Calculated properties

VTaNb2C4 (R-3m, No. 166)
functional: HSE06 hybrid DFT
conventional cell volume (hexagonal axes): 251.0 Å³
number of atoms in the cell: 24
volume per atom: 10.46 Å³

SbP4TaO10 (Pc, No. 7)
functional: r2SCAN meta-GGA
cell volume: 467.2 Å³
number of atoms in the cell: 32
volume per atom: 14.60 Å³